According to r2SCAN+D3(BJ)-ATM, triclinic Rb₂S₄SeTe (No. 1) has a unit cell volume of 245.9 Å³ and a number of atoms in the cell of 8.

At the optB86b-vdW level, HfB2O5 (P21/c) shows a volume of the unit cell of 273.6 Å³, a number of atoms in the cell of 32 and a volume per atom of 8.550 Å³.

At the PET-OMat-S (machine-learned potential) level, cubic RhSr₂ (No. 225) shows a unit cell volume of 395.8 Å³ and a number of atoms in the cell of 12.

According to r2SCAN+rVV10, monoclinic CaSeO₄·2H₂O (No. 15) has a cell volume V (Z = 4) of 513.6 Å³.

At the PBE level, orthorhombic Fe₂PdRu (No. 47) shows a volume of the conventional unit cell (4 atoms) of 52.78 Å³.

At the PBEsol level, orthorhombic GeO₄Sn (No. 30) shows a volume of the unit cell of 127.2 Å³ and a number of formula units Z of 2.

At the r2SCAN+U level, monoclinic Al₃Li₃Ni₄O₁₀ (No. 10) shows a cell volume (Z = 2) of 341.6 Å³ and a volume per atom of 8.540 Å³.

According to r²SCAN, trigonal CaCu₂Si₂Th (No. 164) has a cell volume of 119.9 Å³, a number of atoms in the cell of 6 and a volume per atom of 19.98 Å³.

According to r²SCAN, NbNiRhIr (Pmmm) has a unit cell volume (Z = 1) of 55.64 Å³ and a volume per atom of 13.91 Å³.

According to r²SCAN, tetragonal rubidium tetrafluoroaluminate (RbAlF₄) (No. 123) has a unit cell volume (Z = 4) of 339.8 Å³.

According to PBEsol, alpha-magnesium has a unit cell volume of 45.02 Å³ and a number of atoms in the cell of 2.

At the OFR2 level, monoclinic Ga₂InSrZn (No. 5) shows a unit cell volume of 215.8 Å³ and a number of formula units Z of 2.

According to r²SCAN, YbTh(PO4)2 (C2) has a volume of the conventional unit cell (24 atoms) of 312.7 Å³ and a volume per atom of 13.03 Å³.

At the r²SCAN level, tetragonal CoIr₃V₄ (No. 139) shows a unit cell volume of 212.8 Å³ and a number of formula units Z of 2.

According to EAM (force field), orthorhombic AuTi₂Zr₂ (No. 65) (remark: doubtful: it relaxed to a cell whose proportions differ from the given one's by over 8%) has a unit cell volume of 402.1 Å³ and a number of formula units Z of 4.

According to PBE, rhombohedral lithium hexafluorophosphate (LiPF₆) (No. 148) has a unit cell volume (hexagonal axes, Z = 3) of 284.9 Å³.